Computed values

Q: What does r2SCAN give for HfNi2Rh [P4/mmm]?
A: The C11 is 317 GPa, the C12 is 175 GPa, the C13 is 150 GPa, the C33 is 282 GPa, the C44 is 132 GPa and the C66 is 125 GPa.

Task: estimate the r2SCAN result for AgCuBi2S2Te2 [C2].
Answer: density ρ 6.309 g/cc, average nearest-neighbor distance 2.519 Å, length of lattice vector a 8.418 Å, lattice constant b 11.83 Å, c 6.242 Å and lattice parameter β (conventional cell) 129.7 degrees

Task: estimate the r²SCAN with HSE06 band edges result for La on Ba's site in Ba3V2O8 [R-3m] (site 6c at 0 0 0.21) (remark: further charges may be stable).
Answer: full width at half maximum of the emission band at 300 K for hole capture at charge 0 0.74 eV

Q: What does r2SCAN give for Co2GeAs3 [Pm]?
A: The density ρ is 7.56 g/cc, the decomposition energy ΔEd (compound minus competing phases) is 31 meV atom⁻¹, the E_coh is 3.84 eV per atom and the DOS at EF is 0.11 per eV per atom.

Q: What does r2SCAN give for Zr2N [P42/mnm]?
A: The bulk resistivity times mean free path along the axis where the product is largest is 24.6 ×10⁻¹⁶ Ω m².

Task: estimate the r²SCAN+rVV10 result for a-Ge0.5S0.35Sn0.15 (remark: a learned potential made the glass; this method failed its lab check; its conductivities tend to be low).
Answer: vibrational thermal conductivity at 600 K in the Allen–Feldman model 0.276 W/m·K

Q: What does r²SCAN+rVV10 give for Rb2ThI5Cl [I4mm]?
A: The absolute value of the nuclear quadrupole coupling constant of thorium is 1302 MHz, the highest NQR transition frequency for Th is 391 MHz, the electric field gradient Vzz at Cl is 0.23 ×10²¹ V/m², the electric field gradient asymmetry η at the chlorine nucleus is 0.00, the absolute value of the nuclear quadrupole coupling constant of chlorine is 0.455 MHz and the highest NQR transition frequency for Cl is 0.228 MHz.

Q: What does r2SCAN give for Ba3AuZn [P21/m]?
A: The K0 is 15 GPa.

Q: What does r²SCAN+rVV10 give for Tl2CeTmSe4 [P2/m]?
A: The b-axis hole effective mass is 24 m₀.

Q: What does r²SCAN with HSE06 band edges give for a Mg dopant on a Cu site in chalcopyrite CuAlS2 (growth conditions giving the lowest defect formation energy)?
A: The formation energy at the VBM for charge state +1 is -0.77 eV and the formation energy at the VBM for charge state -1 is 4.43 eV.

Q: What does PBEsol+SOC give for Rh5Co [P-3m1]?
A: The magnetic moment per atom is 0.3 μB per atom.

Q: What does PET-OMat-S (machine-learned potential) give for AgInSn [Amm2] (remark: doubtful: it relaxed to a cell whose proportions differ from the given one's by over 8%)?
A: The minimum optical phonon frequency ω_min at the Γ point (imaginary modes negative) is 41.82 cm^-1.

Task: estimate the r²SCAN+rVV10+SOC result for LiSc2BiO6 [R3] (-2.25% biaxial strain in the (0001) plane, other dimensions held).
Answer: total energy per atom referenced to zero strain 13.01 meV atom⁻¹ and mean in-plane normal stress in the tension-positive convention -8.232 GPa

Q: What does r²SCAN+rVV10 give for SeS [C2]?
A: The Se 4p orbital occupancy per atom is 4.0, the normalized first moment of the occupied Se 4p projected density of states about the VBM is -2.89 eV, the S 3p orbital occupancy per atom is 4.1 and the normalized first moment of the occupied S 3p projected density of states about the VBM is -3.50 eV.

Q: What does r2SCAN give for Fe4Co [I4/mmm]?
A: The Co local moment is 1.89 Bohr magnetons.

Q: What does r2SCAN give for HfMnZn17 [R3m]?
A: The absolute value of the nuclear quadrupole coupling constant of manganese is 22.8 MHz and the highest NQR transition frequency for Mn is 6.84 MHz.

Q: What does r²SCAN with HSE06 band edges give for H in an interstitial position in Ba3Y2O6 [I4/mmm]?
A: The transition level ε(+1/-1) measured from the VBM is 2.37 eV and the transition level ε(+1/-1) measured down from the CBM is 1.62 eV.

Q: What does r²SCAN+rVV10 give for Ba3MnUS6 [R-3c]?
A: The heat of formation is -2.1 eV per atom.

Task: estimate the r²SCAN+rVV10 result for MnTaS4 [C2/m].
Answer: K0 38 GPa

Task: estimate the r²SCAN+rVV10 result for a neutral Se-site vacancy in ordered Hg0.2Cd0.8Se [R3m] (under Se-rich growth conditions, 3a site at x = 0, y = 0, z = 0.65).
Answer: E_form 1.8 eV

Q: What does r²SCAN+rVV10 give for CeTbSe2S [Cmcm] (remark: 4f levels left out)?
A: The density ρ is 6.27 g/cc and the total magnetic moment without the Tb 4f contribution is 1 μB per formula unit.

Q: What does r²SCAN+U give for CaLaAgFeO6 [P1]?
A: The formation energy relative to the convex hull is 77 meV atom⁻¹ and the density ρ is 5.85 g/cc.

Task: estimate the r2SCAN result for CsHoSiS4 [P212121].
Answer: powder SHG coefficient 0.60 pm/V, d_max for E(2ω) ∥ E(ω) 0.81 pm/V and Miller's ratio 0.016 pm/V

Q: What does r2SCAN give for Nb2W3B2 [C2/m] (remark: metallic, and in good metals electrons carry most of the heat)?
A: The B/G ratio is 1.90, the P-wave velocity VP is 6.03 km/s, the transverse sound velocity is 3.35 km/s, the average elastic wave velocity vm is 3.73 km/s, the Debye temperature θD is 467 K and the κL,min is 1.2 W/m·K.

Q: What does r2SCAN give for YNi3Zn2 [P6/mmm]?
A: The D(E) averaged from about 0.2 eV below to about 0.2 eV above EF is 0.469 states/eV per atom.

Task: estimate the an optimally tuned hybrid (PBE-based) result for rhombohedral GaF3.
Answer: tuned short-range exact-exchange mixing parameter 41.5 % and spread Ω of the Wannier function used in the optimal tuning 0.60 Å²

Task: estimate the r2SCAN result for V3Ir5 [Cmmm].
Answer: bulk resistivity times mean free path along the axis where the product is largest 17.4 ×10⁻¹⁶ Ω m²

Task: estimate the r2SCAN result for a C15b LaMgNi4(100) slab (top layer Mg, then 2 Ni).
Answer: WF 3.5 eV

Q: What does r²SCAN+rVV10 give for CuAuSn2Se4 [Fmm2]?
A: The 450 nm reflectance is 35 %, the 550 nm reflectance is 39 %, the 633 nm reflectance is 37 % and the 650 nm reflectance is 39 %.

Task: estimate the r²SCAN+U+rVV10 result for YMnInBr6 [P-31c].
Answer: calculated VBM–CBM gap 3.1 eV

Q: What does r²SCAN with HSE06 band edges give for a Co-site vacancy in YCo3O6 [C2/m] (crystallographic site 2d, (x, y, z) = (0, 0.5, 0.5)) (remark: further charges may be stable)?
A: The unpaired electron count at charge 0 is 3, the unpaired electron count at charge -1 is 2, the unpaired electron count at charge -2 is 1 and the unpaired electron count at charge -3 is 0.00.

Task: estimate the r2SCAN result for Zr2Pd2InSb [I-42d].
Answer: highest thickness-shear piezoelectric coupling K² 0.1 %, highest e31,f under substrate clamping 0.10 C/m2 and maximum thin-film energy harvesting figure of merit 0.05 GPa